DFT results

Crystal  Space group  Method  Refractive index at 589 nm (along b)  Refractive index at 589 nm (at 5° from c)  Refractive index at 589 nm (nearly perpendicular to the bc plane)
CeCu2S4Tl2  C2/m  r2SCAN shifted to the HSE06 gap  3.28  3.28  3.68